Computed values

| Formula | Space group | Method | Result |
|---|---|---|---|
| YPtGa₂Al₄ | P4/mmm, no. 123 | r²SCAN | unit cell volume (8 atoms) 145.4 Å³ |
| Ga₄AsSb₃ | Amm2, no. 38 | r²SCAN | volume of the conventional unit cell 437.3 Å³; number of formula units Z 2 |
| HgTaO3 | Pm-3m | GGA-PBE | conventional cell volume (5 atoms) 66.01 Å³ |
| CoSn2 | I4/mcm | GGA-PBE | conventional cell volume (12 atoms) 223.0 Å³; volume per atom 18.59 Å³ |
| Cd₂SSe | P4̄m2, no. 115 | r2SCAN+rVV10 | cell volume (4 atoms) 107.1 Å³; volume per atom 26.78 Å³ |
| Sn₂PbSi | P2₁/m, no. 11 | LDA | volume of the unit cell (8 atoms) 241.3 Å³ |
| LaPdP | P6₃/mmc, no. 194 | r2SCAN+rVV10 | unit cell volume 125.3 Å³; number of atoms in the cell 6; volume per atom 20.89 Å³ |
| Cs₂GeCl₆ | Fm3̄m, no. 225 | GGA-PBEsol | unit cell volume 1066 Å³; number of atoms in the cell 36; volume per atom 29.62 Å³ |